DFT results

When Cs2Rb3InCl6 (space group C2/m) is calculated with r2SCAN+rVV10, the average Bader volume per Cs atom is 38.7 Å³, the average Bader volume per Rb atom is 29.0 Å³, the average Bader volume per In atom is 34.3 Å³ and the average Bader volume per Cl atom is 38.7 Å³.

When MgCdTeS (space group Pm) is calculated with r2SCAN+D3(BJ), the computed minimum direct band gap is 1.477 eV.

We ran HSE06 on the Ge$_{\mathrm{B}}$ defect in γ-BiB$_{3}$O$_{6}$ (atomic position 4e: 0.32, 0.66, 0.79) and found that its (+1/-1) charge transition level above the VBM is 3.66 eV and its (+1/-1) charge transition level below the CBM is 1.27 eV.

When Cu$_{2}$CdSiTe$_{4}$(001) [I$\bar{4}$2m] deposited on HfS$_{2}$(0001) [P$\bar{3}$m1] is calculated with r2SCAN+rVV10 with HSE06 band edges, the band offset VBM(Cu$_{2}$CdSiTe$_{4}$) − VBM(HfS$_{2}$) is 1.46 eV and the band offset CBM(Cu$_{2}$CdSiTe$_{4}$) − CBM(HfS$_{2}$) is 0.75 eV.